DFT results

Formula  Symmetry  Functional  Remark  Result
Li7Nb12O24  P-1  r²SCAN  the magnetic order is undecided  total magnetic moment per formula unit 2.30 μB
cobalt oxyhydroxide  P212121  r2SCAN+rVV10  -  net moment per formula unit 0.00 μB
ZrIrSi  Pnma  GGA-PBE  -  magnetic moment 0.00 μB/formula unit
LaNi2Sb2  P4/nmm  r²SCAN  -  total magnetic moment per formula unit 0.00 μB
ferric oxide  R-3c  GGA-PBEsol  other calculations of this phase find no net moment  net magnetic moment 2.0 μB per formula unit
Co3Al2  P4/mmm  GGA-PBEsol  another spin order may be lower  total magnetic moment per formula unit 1.99 μB
YRu2B2  Fddd  GGA-PBE  -  total spin moment 0.00 μB/formula unit
La3Sb2S  Fddd  r2SCAN+rVV10  -  total magnetic moment per formula unit 0.00 μB
Co2Pt3PdSi3  Amm2  GGA-PBEsol  another spin order may be lower  net magnetic moment 1.96 μB per formula unit
La2FeAlO6  P4/mmm  WC  another spin order may be lower  total magnetic moment 4.24 μB/formula unit
LaCo9Ga4  I4/mcm  r²SCAN  -  magnetic moment 13.65 μB/formula unit
Ta3Cr  Pm-3n  LDA  other calculations of this phase find no net moment  net moment per formula unit 0.65 μB
TaMnGe4  C2/m  LDA  another spin order may be lower  magnetic moment per formula unit 0.8 μB
Ta4InC3  P63/mmc  r²SCAN  -  total spin moment 0.00 μB/formula unit
Pb3HfO8  Cmmm  HSE  -  magnetic moment 0.00 μB per formula unit
Ba2AuAlGe2  Pmma  GGA-PBE  -  total spin moment 0.00 μB/formula unit